First-principles data

BeCu2Te4Ti (P-42m, #111) was studied in HSEsol, where its magnetic moment equals 0.00 μB/formula unit.
Within r2SCAN+rVV10, Ba5Ge2S19Zr5 (P21/m, #11) is found to have a total spin moment per formula unit of 0.00 μB.